Simulation summary

We ran r2SCAN on Ti7B10N2 (P-6m2) and found that its r2SCAN electron-phonon resistivity at room temperature in the lowest-resistivity direction, including any SOC correction is 22.88 μΩ-cm.
When FeCo2SnN (P4/mmm) is calculated with r2SCAN, the calculated energy band gap is 0.0 eV.